Task: estimate the derived from AMSET without the carriers' screening of phonons (r²SCAN's bands fitted to HSE06's, with spin-orbit coupling), and from the phonons' Boltzmann equation (r²SCAN+rVV10) result for Be<sub>4</sub>Te<sub>3</sub>Se in P-43m, No. 215 (temperature: 300, bands: hse06, carriers: electrons, doping: 19).
Answer: peak n-type ZT at room temperature with the calculated lattice thermal conductivity 0.01